Simulation summary

Ti2CrIr2AgAl2 [P-4m2] by r²SCAN → volume of the conventional unit cell (8 atoms) 116.1 Å³, volume per atom 14.51 Å³
Ba2MgAs2 [P21/c] by r²SCAN+rVV10 → volume of the conventional unit cell (20 atoms) 634.8 Å³, volume per atom 31.74 Å³